Simulation summary

With r2SCAN+rVV10, we obtain for trigonal CaPm4S4 (P3m1, no. 156) a conventional cell volume (Z = 1) of 226.3 Å³.
Calculations on tetragonal SrCaZnN2 (I4mm, no. 107) with HSE06 hybrid DFT yield a unit cell volume (10 atoms) of 176.5 Å³.
With r2SCAN meta-GGA, we obtain for rhombohedral CaAl2SnO6 (R3, no. 146) a unit cell volume (hexagonal axes) of 308.5 Å³ and a number of formula units Z of 3.
With HSE06 hybrid DFT, we obtain for tetragonal HfGeTe (P4/nmm, no. 129) a unit cell volume (6 atoms) of 127.4 Å³.
Calculations on orthorhombic HgZn2WN4 (Pmn21, no. 31) with r2SCAN meta-GGA yield a unit cell volume (Z = 2) of 213.3 Å³.
Calculations on monoclinic SnGe (Cm, no. 8) with HSE06 hybrid DFT yield a volume of the conventional unit cell of 344.7 Å³ and a number of formula units Z of 6.
Calculations on antifluorite K2Se (Fm-3m, no. 225) with DFT-LDA yield a unit cell volume of 411.4 Å³, a number of formula units Z of 4 and a volume per atom of 34.28 Å³.
Calculations on monoclinic Ag2Al (Cm, no. 8) with r2SCAN meta-GGA yield a unit cell volume (Z = 4) of 199.1 Å³.
Calculations on orthorhombic YNiCu (Pmma, no. 51) with DFT (PBEsol) yield a unit cell volume (6 atoms) of 103.2 Å³.
Calculations on orthorhombic Ga3SiCN3 (Pmn21, no. 31) with r2SCAN meta-GGA yield a unit-cell volume (Z = 2) of 177.4 Å³.
With DFT (PBEsol), we obtain for K2Be2AsP (P-6m2) a unit cell volume of 128.0 Å³, a number of formula units Z of 1 and a volume per atom of 21.34 Å³.
With rev-vdW-DF2, we obtain for trigonal MoSnTe4 (P3m1, no. 156) a conventional cell volume (6 atoms) of 169.6 Å³.